Simulation summary

crystal, symmetry, theory, remark, result
Zn2SiGeP4, I-4, optB86b-vdW+U, -, cell volume V 311.7 Å³; number of atoms in the cell 16; volume per atom 19.48 Å³
MgPt7, Fm-3m, DFT (r2SCAN), -, cell volume (Z = 4) 487.0 Å³
MoCrO6, Amm2, rev-vdW-DF2, -, cell volume (Z = 2) 224.4 Å³; volume per atom 14.02 Å³
In2Ga4ScAlO12, P1, DFT (PBEsol), -, conventional cell volume 223.9 Å³; number of atoms in the cell 20
Nb6MnTl, Pm-3, DFT (PBEsol), -, volume of the unit cell 137.2 Å³; number of formula units Z 1
LiCu₃TiS₄, P4̄3m, PBE+D3, -, unit cell volume 158.0 Å³; number of formula units Z 1; volume per atom 17.55 Å³
SnPb₃Se₂Te₂, Pm, rev-vdW-DF2, -, conventional cell volume 255.4 Å³; number of formula units Z 1
FeI3O9, P63, MACE-MPA-0 (machine-learned potential), not the ground state, cell volume V (26 atoms) 431.0 Å³
body-centered cubic tantalum, -, MS-B86bl, -, volume of the unit cell (2 atoms) 35.59 Å³; volume per atom 17.79 Å³
Cu2MgSiSe4, Pmn21, DFT (r2SCAN), -, unit-cell volume 351.5 Å³; number of atoms in the cell 16; volume per atom 21.97 Å³
Cs₂Rb₂OIBr, I4mm, optB88-vdW, -, unit-cell volume 543.5 Å³; number of formula units Z 2
MnBr2, C2/m, rev-vdW-DF2, -, unit cell volume (6 atoms) 157.3 Å³
CsTa₂S₄, Pmmn, DFT (r2SCAN), -, unit cell volume 689.4 Å³; number of atoms in the cell 28
B6C, R-3m, DFT (r2SCAN), -, cell volume V (hexagonal axes) 324.9 Å³; number of atoms in the cell 42
NbN₂F₅, Imm2, r²SCAN+rVV10, -, unit-cell volume (16 atoms) 256.3 Å³; volume per atom 16.02 Å³
SnGe₃, P3m1, PET-OMat-S (machine-learned potential), -, volume of the conventional unit cell (4 atoms) 108.3 Å³; volume per atom 27.07 Å³